First-principles data

Mo3SiP2 (P-6m2, hexagonal) was studied in r²SCAN, where its conventional cell volume equals 87.30 Å³ and its number of atoms in the cell equals 6.